{"compound": "ZrTa3C4 (101)", "space_group": "I4/mmm", "system": "ZrC termination above TaC", "method": "DFT-r2SCAN", "work function [eV]": 2.61}
{"compound": "InBi", "system": "(010) film, about 8 Å thick (on the ordered crystal's own axes)", "method": "WC", "work function [eV]": 4.27}
{"compound": "Pd5InAs (100)", "space_group": "P4/mmm", "system": "Pd2In termination above Pd3As", "method": "DFT-r2SCAN", "work function [eV]": 4.26}
{"compound": "YMgAg", "space_group": "P-62m", "system": "(10-10) surface, ending in Mg over Ag", "method": "DFT-r2SCAN", "work function [eV]": 3.59}
{"compound": "Nb2RhB2 (101)", "space_group": "P4/mnc", "method": "DFT-r2SCAN", "work function [eV]": 4.56}
{"compound": "Ni5Pt2 (100)", "space_group": "C2/m", "system": "Ni termination above Ni and Pt", "method": "DFT-r2SCAN", "work function [eV]": 4.62}
{"compound": "ZrTi4Ir (100)", "space_group": "C2/m", "system": "8.1 Å slab", "method": "DFT-r2SCAN", "work function [eV]": 3.50}
{"compound": "Cu2NiSi (010)", "space_group": "P21/m", "system": "spin polarisation off", "method": "DFT-r2SCAN", "work function [eV]": 4.98}
{"compound": "YCo3Ni2", "space_group": "P6/mmm", "system": "(11-21) surface", "method": "DFT-r2SCAN", "work function [eV]": 4.02}
{"compound": "MoPt3Cu2 (101)", "space_group": "P4/mmm", "system": "10.7 Å slab", "method": "DFT-PBEsol", "work function [eV]": 5.15}
{"compound": "Ni4GaO8", "space_group": "I-4m2", "system": "(110) surface", "method": "DFT-r2SCAN", "work function [eV]": 5.53}
{"compound": "HoCu4In (100)", "space_group": "F-43m", "system": "2 Cu termination above In", "method": "DFT-r2SCAN", "work function [eV]": 4.17}